- YGaO3 (space group #167): rSCAN unit cell volume (hexagonal axes, 30 atoms) 331.8 Å³, volume per atom 11.06 Å³
- CaMgAsH (space group #156): r²SCAN unit cell volume 78.20 Å³, number of formula units Z 1
- MgTaPd6 (space group #123): rev-vdW-DF2 unit cell volume (8 atoms) 123.5 Å³
- pyrite-type osmium ditelluride: LAK unit cell volume 277.8 Å³, number of formula units Z 4
- LaCuNCl (space group #160): PET-OMat-S (machine-learned potential) unit cell volume (hexagonal axes) 280.0 Å³, number of atoms in the cell 12
- Ga4Te (space group P-421c): GGA-PBEsol unit cell volume 209.9 Å³, number of formula units Z 2
- magnesium tetraboride (MgB4) (space group #62): r2SCAN+rVV10 unit cell volume (Z = 4) 177.2 Å³
- Bi3Sb2Se2 (space group #2): GGA-PBEsol unit cell volume (7 atoms) 217.6 Å³
- SrNiPdSi (space group #187): r²SCAN unit cell volume 158.5 Å³, number of formula units Z 2
- CsAgSe (space group #129): r2SCANh unit cell volume (Z = 2) 184.8 Å³
- Ti3Mn3IrRh2Sn3 (space group #44): r²SCAN unit cell volume 354.1 Å³, number of formula units Z 2
- MnGe2Se4 (space group #12): r2SCAN+rVV10 unit cell volume 360.2 Å³, number of atoms in the cell 14